Simulation summary

| crystal | space group | theory | bulk-to-shear modulus ratio | compressional wave velocity [km s⁻¹] | transverse sound velocity [km s⁻¹] | average sound velocity [km s⁻¹] | θ_Debye [K] | minimum lattice thermal conductivity κ_min [W/mK] |
|---|---|---|---|---|---|---|---|---|
| orthorhombic In2HfO5 | #62 | r²SCAN | 2.53 | 5.57 | 2.83 | 3.17 | 404 | 1.1 |